DFT results

Crystal  Symmetry  Theory  Result
Y2InP  No. 12  HSE06  conventional cell volume 210.2 Å³; number of atoms in the cell 8; volume per atom 26.28 Å³
K2CuIrH6  No. 164  HSE06  unit cell volume (10 atoms) 142.1 Å³
AgZn5  No. 123  r2SCAN  volume of the unit cell 88.25 Å³; number of atoms in the cell 6; volume per atom 14.71 Å³
Y3Si6N11  P4bm  PBEsol  unit cell volume (40 atoms) 474.1 Å³; volume per atom 11.85 Å³
MoSSe  No. 164  PBE+D3(BJ)  unit-cell volume 221.6 Å³; number of atoms in the cell 12
MgSn2  No. 12  PBEsol  volume of the conventional unit cell (12 atoms) 294.6 Å³
Cs2NaLiF4  No. 38  r²SCAN0  volume of the unit cell 301.0 Å³; number of formula units Z 2
Cs2MgCdAsP  I212121  r2SCAN  unit cell volume 733.5 Å³; number of formula units Z 4
CdPbP2  No. 122  HSE06  cell volume (Z = 4) 429.5 Å³
ordered Sn1.5Ge0.5C  No. 186  PET-OMat-S (machine-learned potential)  conventional cell volume 243.8 Å³; number of atoms in the cell 12
InAlPI  No. 99  rev-vdW-DF2  cell volume (4 atoms) 108.5 Å³; volume per atom 27.12 Å³
ε-ZrH2  -  r2SCAN  volume of the unit cell 54.94 Å³; number of atoms in the cell 6